Simulation summary

formula	symmetry	case	theory	remark	formation energy [eV per atom]	lab value
orthorhombic GeS	-	-	optB86b-vdW	-	-0.34	formation enthalpy -69 kJ/mol (298 K)
PtGe2SeTe2	Imm2	-	GGA-PBEsol	-	-0.04	-
YAl3O6	P21/c	nonmagnetic calculation	r²SCAN	-	-3.44	-
Ti6Co4CuAg	I4/mmm	-	rVV10	doubtful: it includes the strain energy of another functional's geometry	-0.24	-
Hf2Zn3Ga	Pmm2	-	r²SCAN	-	-0.37	-
Rb4AuBrCl2	I4/mmm	-	r²SCAN+rVV10	-	-1.66	-
Mg2ZnCdS4	I-4	-	r²SCAN+D3(BJ)	doubtful: it includes the strain energy of another functional's geometry	-1.32	-
ZrMoSi2	Pmc21	-	PET-OMat-S (machine-learned potential)	-	-0.53	-
HfTi4Os	C2/m	-	r²SCAN	-	-0.29	-
Sr2Pd3Ag	P63/mmc	-	r²SCAN	-	-0.55	-
Ag2PbSiS4	I222	-	r²SCAN	-	-0.53	-
CaLaMgNbO6	Cm	-	r²SCAN	-	-3.31	-